Calculated properties

Q: What does r2SCAN with the coupling to phonons give for In₄Se₃S₂ (C2/m)?
A: The Sommerfeld coefficient γ (r2SCAN, SOC-corrected where applicable) is 7.18 mJ/(mol K²).

Task: estimate the r2SCAN with the coupling to phonons result for Ti₄NbO₅ (C2/m) (spin-orbit: if heavy).
Answer: Sommerfeld coefficient γ (r2SCAN, SOC-corrected where applicable) 18.17 mJ/(mol K²)

Q: What does r2SCAN with the coupling to phonons give for Cu5S4 (I-42m)?
A: The Sommerfeld coefficient γ (r2SCAN, SOC-corrected where applicable) is 17.35 mJ/(mol K²).